hexagonal close-packed Ru(101̄0) surface, terminated by Ru over Ru
functional: r2SCAN
electron work function: 4.77 eV
measured: work function = 4.6 eV (single crystal, (10-10) face, recommended from several methods)

triclinic CaY₂VO₆ (P1)
functional: r2SCAN+U
EFG tensor eigenvalue Vzz for Ca: 2.41 ×10²¹ V/m²
ηQ(Ca): 0.24
magnitude of CQ(Ca): 2.38 MHz
highest nuclear quadrupole resonance frequency of calcium: 0.506 MHz
EFG tensor eigenvalue Vzz for V: 6.10 ×10²¹ V/m²
ηQ(V): 0.06

rhombohedral La₂SeS (R3̄m)
functional: r2SCAN+rVV10
interband contribution to ε2 at 0.5 eV: 68
interband contribution to ε2 at 0.75 eV: 40
interband contribution to ε2 at 1 eV: 13
interband contribution to ε2 at 1.25 eV: 5.6
interband contribution to ε2 at 1.5 eV: 3.4
interband contribution to ε2 at 2 eV: 1.9

rhombohedral Ga₅As₂Sb₃ (R3m)
functional: r2SCAN+D3(BJ)+SOC
D(E) averaged from about 0.2 eV below to about 0.2 eV above EF: 0.017 states/eV per atom

BaSr2Tc2O7 (I4/mmm)
functional: HSE06
maximum on-site magnetic moment: 1.61 μ_B
Js: 0.00 T

amorphous SiBOx (Si:B = 95:5)
functional: r2SCAN
remark: a learned potential made the glass
static dielectric constant: 3.731

amorphous Si₀.₆K₀.₂₁Ca₀.₁₉Ox
functional: r2SCAN+rVV10
remark: a learned potential made the glass; the cells have voids; this method failed its lab check; its conductivities tend to be low
thermal conductivity (Allen-Feldman, 300 K): 0.668 W/m·K
thermal diffusivity D at T = 300 K: 0.374 mm²/s

cubic Sc₂(CO₃)₃ (I2₁3)
functional: HSE06
calculated Eg: 6.58 eV

trigonal SiTe₂(101̄0) covered by fcc Cu(111), coincidence cell 4
functional: r2SCAN+rVV10
interface separation energy: 1.29 J/m2
shortest nearest-neighbour distance across the interface: 2.37 angstrom

trigonal K₃Y(PO₄)₂ (P3̄m1)
functional: r2SCAN
EFG tensor eigenvalue Vzz for Y: 1.41 ×10²¹ V/m²
ηQ(Y): 0.00
EFG tensor eigenvalue Vzz for P: -3.38 ×10²¹ V/m²
ηQ(P): 0.00

orthorhombic YPdIn₃ (Pnma)
functional: r2SCAN
EFG tensor eigenvalue Vzz for Y: 3.89 ×10²¹ V/m²
ηQ(Y): 0.38
EFG tensor eigenvalue Vzz for Pd: 1.73 ×10²¹ V/m²
ηQ(Pd): 0.59
magnitude of CQ(Pd): 27.6 MHz
highest nuclear quadrupole resonance frequency of palladium: 7.82 MHz

cubic Cu₃AsS₄(111) surface (P4̄3m), terminated by 4 S over Cu₃As
functional: r2SCAN
electron work function: 5.97 eV

orthorhombic K₂Ge₂TaNbO₁₀ (Pna2₁), start: r²SCAN
functional: GW (G₀W₀@r2SCAN)
calculated Eg: 6.10 eV

zinc-blende InAs (F4̄3m)
functional: HSE06+D3
calculated Eg (direct): 0.59 eV
measured: band gap = 0.36 eV (cubic, 300 K)

rutile SnO₂, zinc-on-tin substitution (Zn_Sn)
functional: PBE0
remark: the host may rearrange around Zn_Sn(+2)
transition level ε(2+/1+) measured from the VBM: 0.40 eV

ScOBr/PdSe₂ bilayer
functional: r2SCAN+rVV10 with HSE06 band edges
remark: this method failed a lab check: barrier for holes
valence-band offset (bottom layer minus the top layer): 2.16 eV

triclinic TlWF₆ (P1̄)
functional: r2SCAN+U
average volume per atom: 16.1 Å³ per atom

rhombohedral Ba₂NF (R3̄m)
functional: r2SCAN + spin-orbit coupling
remark: The undoped crystal's own electrons and holes change the coefficient by 10 μV/K or more up to 10¹⁹ per cm³ at 900 K, and the second set's often at heavier doping and lower temperature too. Those values, of which some even have their sign reversed, hang on the gap, and on giving electrons and holes the same relaxation time. r2SCAN usually makes a gap too narrow. HSE06 gives these bands a gap of 1.89 eV
thermopower S (undoped, T = 900 K): -615 μV K⁻¹

orthorhombic Sr₂Al₃Ge₄ (Cmce)
functional: r2SCAN
EFG tensor eigenvalue Vzz for Sr: -1.27 ×10²¹ V/m²
ηQ(Sr): 0.55
magnitude of CQ(Sr): 9.37 MHz
highest nuclear quadrupole resonance frequency of strontium: 1.52 MHz

amorphous Ta–Nb–Al (59 at.% Ta, 23 at.% Nb and 18 at.% Al)
functional: r2SCAN
remark: a learned potential made the glass
mass density (ρ): 12.273 g cm⁻³
mean coordination number ⟨r⟩: 12.613
average nearest-neighbor bond length: 2.960 angstrom
formation energy relative to the pure elements: 0.027 eV atom⁻¹

triclinic C₇H₈N₂O₂ (P1̄)
functional: r2SCAN+rVV10
single-crystal elastic constant C24: -1.1 GPa
single-crystal elastic constant C25: 0.4 GPa
single-crystal elastic constant C26: -8.4 GPa
single-crystal elastic constant C34: -2.7 GPa
single-crystal elastic constant C35: -2.5 GPa
single-crystal elastic constant C36: -1.5 GPa

triclinic Gd₆FeCl₁₀ (P1̄)
functional: HSE06
calculated Eg (direct): 1.02 eV

K2AlInO4 (P2/m)
functional: SevenNet-0 (machine-learned potential)
G_VRH: 50.79 GPa
Young's modulus E in the Hill approximation: 130.6 GPa
ν (Hill average): 0.285
isotropic aggregate VP: 6.181 km s⁻¹
polycrystalline shear wave velocity: 3.388 km s⁻¹
ΘD (elastic): 474.4 K

orthorhombic ScZr₂Rh₅ (Pbam)
functional: r2SCAN
interband contribution to ε2 at 3 eV: 20
interband contribution to ε2 at 5 eV: 14